Calculated properties

With r2SCAN, we obtain for umangite (Cu3Se2) a states at the Fermi level of 0.77 per eV per atom. Calculations on V2RhIr (space group P4/mmm) with r2SCAN yield a states at the Fermi level of 0.82 per eV per atom. With r2SCAN+rVV10, we obtain for Y8Si3AsTe4 (space group No. 166) a states at the Fermi level of 0.17 per eV per atom. Calculations on CaNi2Al10 (space group Cmcm) with r2SCAN yield a states at the Fermi level of 0.40 per eV per atom.